| formula | symmetry | functional | remark | Pugh's ductility index (B/G) | longitudinal elastic wave velocity (v$_l$) [km s⁻¹] | transverse wave speed c$_T$ [km s⁻¹] | mean sound velocity v$_m$ [km s⁻¹] | θ$_{Debye}$ [K] | theoretical minimum κ$_L$ [W m⁻¹ K⁻¹] |
|---|---|---|---|---|---|---|---|---|---|
| ZnPt$_3$La$_4$ | Pmm2 | r²SCAN | metallic, and in good metals electrons carry most of the heat | 4.63 | 3.13 | 1.28 | 1.45 | 146 | 0.36 |
| Ca2MnPt4Si3 | P-4m2 | r²SCAN | metallic, and in good metals electrons carry most of the heat | 4.61 | 4.24 | 1.74 | 1.97 | 225 | 0.63 |
| Ru$_3$VTa$_4$ | Pmmm | r²SCAN | metallic, and in good metals electrons carry most of the heat | 2.57 | 5.22 | 2.65 | 2.97 | 353 | 0.94 |
| Zn$_9$Mg$_2$Y | R-3m | r²SCAN | metallic, and in good metals electrons carry most of the heat | 1.83 | 4.82 | 2.71 | 3.01 | 354 | 0.89 |
| SnGaAg | Cm | r²SCAN | metallic, and in good metals electrons carry most of the heat | 3.76 | 3.39 | 1.50 | 1.70 | 185 | 0.48 |
| Cu$_2$SrS$_2$ | Pnma | r²SCAN | - | 2.17 | 4.99 | 2.67 | 2.98 | 338 | 0.84 |
| Ca3N2 | Ia-3 | r²SCAN | - | 2.02 | 6.75 | 3.69 | 4.11 | 463 | 1.1 |
| RuTiTe | F-43m | r²SCAN | - | 2.67 | 5.42 | 2.71 | 3.04 | 340 | 0.85 |
| Zn$_3$Pd$_2$Y$_3$ | P-62m | r²SCAN | metallic, and in good metals electrons carry most of the heat | 3.28 | 4.02 | 1.87 | 2.11 | 228 | 0.57 |
| Hf3FeAl12 | P4/mmm | r²SCAN | metallic, and in good metals electrons carry most of the heat | 1.48 | 6.01 | 3.58 | 3.96 | 467 | 1.2 |
| V$_3$CrS$_6$ | P-1 | r²SCAN | - | 1.23 | 6.09 | 3.80 | 4.19 | 485 | 1.2 |
| Cs$_2$ZnOsC$_6$N$_6$ | Fm-3m | r²SCAN | - | 6.34 | 4.54 | 1.64 | 1.86 | 209 | 0.62 |